Cd2SnO4 (Pbam) (+1.5% uniaxial strain along [001]) was studied in DFT (PBEsol), where its strain energy equals 1.708 meV/atom and its σ (uniaxial, tension positive) equals 2.864 GPa.
Within r2SCAN+rVV10, amorphous Zn49Sn29Al12Ga10 oxide (remark: a learned potential made the glass) is found to have a dens. of 5.658 g/cm³, an E of 110 GPa, an average cation CN of 4.77, a bond length (mean) of 1.980 Å and a per-atom formation energy of -1.89 eV/atom.
Sc6Au2ON (Fm-3m) was studied in r2SCAN meta-GGA, where its lightness (L*) equals 76, its CIELAB a* equals -6, its b* (CIELAB color) equals 10 and its metric chroma C*_ab equals 12.
An indium monovacancy in ZnIn2TeSe3 (P1) (Wyckoff 1a (0.49, 0.52, 0.0), at the chemical potential limit that most favors the defect) was studied in r2SCAN+rVV10 with HSE06 band edges (remark: further charges may be stable), where its E_f(q = -3, E_F = E_VBM) equals 5.80 eV.
melt-quenched amorphous Ta24Ba8O68 was studied in r2SCAN with HSE06's shift (remark: a learned potential made the glass), where its computed Tauc bandgap E_g equals 4.94 eV and its n at 633 nm equals 1.979.
Within r2SCAN meta-GGA, La3MgN3 (P4/mmm) is found to have a crystallographic density D_x of 5.94 g/cm³.
Within r2SCAN meta-GGA, U2Ru2Sn (P4/mbm) is found to have a bandgap calculated with spin–orbit coupling (SOC) of 0.00 eV.
Sr8InBi5 (I-4) was studied in r2SCAN+rVV10, where its Bi 6p orbital occupancy per atom equals 4.8 and its DOS-weighted average of E − E_F over occupied Bi 6p states equals -1.31 eV.
RbIn2NpCl6 (R3) was studied in r2SCAN+rVV10, where its abs(m_spin) on Np (SOC) equals 3.54 Bohr magnetons and its total spin moment M_spin with spin–orbit coupling (SOC) equals 3.88 μB per formula unit.
Within HSE06 + SOC, Al2SbP (I-42d) is found to have a ratio of a-axis electrical conductivity to relaxation time at 900 K without doping of 0.00021 ×10¹⁸ per Ω m s and an intrinsic electrical conductivity in the c direction divided by the relaxation time at 900 K of 0.00017 ×10¹⁸ per Ω m s.
YNi2Sn2 (C2/m) was studied in r2SCAN meta-GGA, where its unscreened Drude ħω_p equals 4.88 eV, its minimum unscreened plasma energy over polarizations equals 4.73 eV, its ħω of the lowest plasmon equals 13.90 eV, its solar energy absorption of an opaque layer equals 45 %, its visible light transmittance of a 10 nm film equals 33 % and its spectral extent of optical hyperbolicity equals 0.00 eV.
KMg4Sb3 (R-3m) ((0001) biaxial strain, ε = +3%) was studied in MACE-MPA-0+D3(BJ) (machine-learned potential) (remark: without LO-TO splitting), where its highest phonon wavenumber at q = 0 (without LO–TO splitting) equals 287 cm⁻¹.
Within r2SCAN meta-GGA, Rb2CmO3 (C2/m) is found to have a curium 6d projected DOS at the Fermi energy per eV per curium atom of 0.013, a curium 5f projected DOS at the Fermi energy per eV per curium atom of 1.08 and an O-2p N(E_F) per eV per O atom of 0.55.
Within r2SCAN meta-GGA, Ru2TaSi (I4/mmm) (remark: metallic, and in good metals electrons carry most of the heat) is found to have a Pugh's ratio B/G of 2.97, a longitudinal acoustic velocity of 5.76 km s⁻¹, a shear-wave speed c_s of 2.78 km s⁻¹, a Debye velocity of 3.12 km s⁻¹, a θ_D of 384 K and a minimal lattice thermal conductivity (k_min) of 1.1 W/m·K.
A boron monovacancy in B6P (R-3m) (site multiplicity 18, Wyckoff letter h, frac. coords 0.1 0.9 0.38) was studied in r2SCAN with HSE06 band edges, where its (2+/+) defect level above the top of the valence band equals 0.04 eV, its (2+/+) defect level below the bottom of the conduction band equals 3.17 eV, its (+/0) defect level above the top of the valence band equals 1.11 eV, its (+/0) defect level below the bottom of the conduction band equals 2.11 eV, its (0/-) defect level above the top of the valence band equals 1.90 eV and its (0/-) defect level below the bottom of the conduction band equals 1.32 eV.
Within r2SCAN with HSE06 band edges, a vanadium-on-zinc substitution in ZnGa4As4S (R3m) (under the most favorable growth conditions for the defect) is found to have an E_f(q = +1, E_F = E_VBM) of 0.84 eV and an E_f(q = 0, E_F = E_VBM) of 1.22 eV.
La8As3PTe4 (R-3m) was studied in r2SCAN+rVV10, where its absorption cross section per particle volume (C_abs/V) for a small sphere immersed in water, 400 to 700 nm equals 7.6 μm²/μm³ and its absorption cross section per particle volume (C_abs/V) for a small sphere immersed in water, 700 to 1350 nm equals 17 μm²/μm³.
Within GW (G0W0 from r2SCAN), TiVO4 (Cm) is found to have a computed electronic band gap of 1.10 eV.
Within HSE06, corrected for spin-orbit coupling, AuI (P42/ncm) is found to have a computed electronic band gap of 3.36 eV.
BaSrO2 (R-3m) (wavelength: 248, thickness: 2000, diameter: 80, bias: 5, gap: HSE06, bands: semilocal) was studied in a photodiode's simulation (drift-diffusion, with HSE06's gap and AMSET on r2SCAN's bands), where its photodiode cut-off frequency equals 2.34 GHz, its QE at 248 nm equals 100 %, its bandwidth-efficiency product equals 2.34 GHz and its photodiode saturation current density equals 459.7 A/cm².
Within r2SCAN+rVV10, C12H18Cd3N12O2S4 (P-1) is found to have a volume of 11.2 Å³ per atom.
Ba3Cu4Ga2 (C2/m) was studied in r2SCAN meta-GGA, where its Ga 4p orbital occupancy per atom equals 3.2 and its DOS-weighted average of E − E_F over occupied Ga 4p states equals -2.11 eV.
CoRu3Al4 (I4/mmm) was studied in r2SCAN meta-GGA, where its largest on-site spin moment (sphere-integrated) equals 0.73 Bohr magnetons.
Within HSE06 hybrid DFT, Cs2Ag2TiSe4 (C222) is found to have a computed minimum vertical gap between the valence and conduction bands of 2.67 eV and a bandgap calculated with spin–orbit coupling (SOC) of 2.11 eV.